{"compound": "tetragonal PbPtTi₆", "space_group": "P4̄m2, tetragonal", "method": "DFT-r2SCAN", "conventional cell volume (16 atoms) [Å³]": 274.1}
{"compound": "cubic Al₂BiLuO₆", "space_group": "Fm3̄m, cubic", "method": "MACE-MPA-0 (machine-learned potential)", "conventional cell volume [Å³]": 418.7, "number of formula units Z": 4}
{"compound": "Sn4OSe3", "space_group": "Pmn21", "method": "r2SCAN+rVV10", "conventional cell volume [Å³]": 396.0, "number of formula units Z": 2, "volume per atom [Å³]": 24.75}
{"compound": "monoclinic CuBi₂KTe₄", "space_group": "P2/m, monoclinic", "method": "r2SCAN+rVV10", "conventional cell volume (Z = 2) [Å³]": 527.7}
{"compound": "SnGeSi4", "space_group": "P3m1", "method": "PET-OMAD-S (machine-learned potential)", "conventional cell volume [Å³]": 271.0, "number of atoms in the cell": 12}
{"compound": "tetragonal AgBaTeF", "space_group": "P4/nmm, tetragonal", "method": "SevenNet-l3i5 (machine-learned potential)", "conventional cell volume (8 atoms) [Å³]": 206.4}
{"compound": "tetragonal RbCsTe₂", "space_group": "P4/mmm, tetragonal", "method": "DFT-r2SCAN", "conventional cell volume [Å³]": 174.7, "number of formula units Z": 1}
{"compound": "rhombohedral HfCdMgGeO₆", "space_group": "R3, rhombohedral", "method": "DFT-PBEsol", "conventional cell volume (hexagonal axes, Z = 3) [Å³]": 330.5, "volume per atom [Å³]": 11.02}
{"compound": "orthorhombic AlCu₂Ta", "space_group": "Cmmm, orthorhombic", "method": "DFT-HSE06", "conventional cell volume (8 atoms) [Å³]": 111.8, "volume per atom [Å³]": 13.98}
{"compound": "triclinic YLa₃Si₄O₁₃", "space_group": "P1̄, triclinic", "method": "DFT-r2SCAN", "conventional cell volume (42 atoms) [Å³]": 553.6}
{"compound": "tetragonal SnPbLa₂O₆", "space_group": "I4/m, tetragonal", "method": "MACE-MPA-0 (machine-learned potential)", "conventional cell volume [Å³]": 316.0, "number of formula units Z": 2}
{"compound": "SrAg2S2", "space_group": "P-3m1", "method": "rSCAN", "conventional cell volume (Z = 1) [Å³]": 111.6}
{"compound": "orthorhombic B₃ON₂F", "space_group": "Pnma, orthorhombic", "method": "r2SCAN+rVV10", "conventional cell volume (Z = 4) [Å³]": 273.0}
{"compound": "trigonal Cu₂ScLaSi₂", "space_group": "P3̄m1, trigonal", "method": "DFT-r2SCAN", "conventional cell volume (Z = 1) [Å³]": 110.2}
{"compound": "hexagonal TiTe₂", "space_group": "P6₃mc, hexagonal", "method": "r2SCAN+D3(BJ)", "conventional cell volume (6 atoms) [Å³]": 165.1}
{"compound": "rhombohedral Zr₃Si₃N₈", "space_group": "R3, rhombohedral", "method": "PET-OMAD-S (machine-learned potential)", "conventional cell volume (hexagonal axes, Z = 3) [Å³]": 487.7}
{"compound": "tetragonal Fe₄CeB₄", "space_group": "P4₂/n, tetragonal", "method": "DFT-PBE", "conventional cell volume [Å³]": 186.3, "number of atoms in the cell": 18, "volume per atom [Å³]": 10.35}
{"compound": "tetragonal BiTl₃Te₄", "space_group": "I4/mmm, tetragonal", "method": "DFT-r2SCAN", "conventional cell volume [Å³]": 539.5, "number of formula units Z": 2, "volume per atom [Å³]": 33.72}
{"compound": "monoclinic Sn₂SbTeSe₃", "space_group": "C2, monoclinic", "method": "DFT-r2SCAN", "conventional cell volume [Å³]": 841.0, "number of atoms in the cell": 28}
{"compound": "orthorhombic PtCdPb₂O₆", "space_group": "Cmmm, orthorhombic", "method": "DFT-r2SCAN", "conventional cell volume [Å³]": 279.2, "number of formula units Z": 2}
{"compound": "TlGaSb2", "space_group": "P4/mmm", "method": "DFT-PBEsol", "conventional cell volume [Å³]": 103.1, "number of atoms in the cell": 4}
{"compound": "O1-NiO2", "space_group": "P-3m1", "method": "r2SCAN+D3(BJ)", "conventional cell volume (Z = 1) [Å³]": 29.26}
{"compound": "orthorhombic RhLi₃O₄", "space_group": "Cmmm, orthorhombic", "method": "SevenNet-l3i5 (machine-learned potential)", "remark": "not the ground state", "conventional cell volume (Z = 2) [Å³]": 143.8}
{"compound": "orthorhombic SnGeO₄", "space_group": "Cmmm, orthorhombic", "method": "DFT-r2SCAN", "conventional cell volume [Å³]": 128.7, "number of formula units Z": 2, "volume per atom [Å³]": 10.72}
{"compound": "monoclinic TiMnN₂", "space_group": "P2/c, monoclinic", "method": "DFT-r2SCAN", "conventional cell volume [Å³]": 80.24, "number of atoms in the cell": 8, "volume per atom [Å³]": 10.03}
{"compound": "monoclinic Ga₄P₂AsSb", "space_group": "Cm, monoclinic", "method": "PET-OMat-S (machine-learned potential)", "conventional cell volume [Å³]": 380.4, "number of formula units Z": 2}
{"compound": "rhombohedral ZnAg₂La", "space_group": "R3̄m, rhombohedral", "method": "DFT-PBEsol", "conventional cell volume (hexagonal axes) [Å³]": 261.5, "number of atoms in the cell": 12}
{"compound": "α-CrSr₂O₄", "method": "r2SCANh", "conventional cell volume (Z = 2) [Å³]": 181.0}
{"compound": "cubic Cu₃P", "space_group": "Pm3̄m, cubic", "method": "DFT-HSE06", "conventional cell volume (Z = 1) [Å³]": 85.51}
{"compound": "tetragonal PdNiSi", "space_group": "P4/nmm, tetragonal", "method": "PET-OMat-S (machine-learned potential)", "conventional cell volume [Å³]": 77.07, "number of atoms in the cell": 6}
{"compound": "monoclinic Sn₃O₄", "space_group": "P2₁/c, monoclinic", "method": "DFT-r2SCAN", "conventional cell volume (Z = 2) [Å³]": 235.1}
{"compound": "Bi4MnTe7", "space_group": "C2/m", "method": "r2SCAN+rVV10", "conventional cell volume [Å³]": 805.0, "number of atoms in the cell": 24, "volume per atom [Å³]": 33.54}